Calculated properties

Task: estimate the r2SCAN with spin–orbit coupling result for CB electrons in double perovskite NaBa₂IO₆.
Answer: Seebeck coefficient at 600 K (doping 1e+18 per cm³) -500 μV/K, Seebeck coefficient at 600 K (doping 1e+19 per cm³) -305 μV/K and Seebeck coefficient at 600 K (doping 1e+20 per cm³) -130 μV/K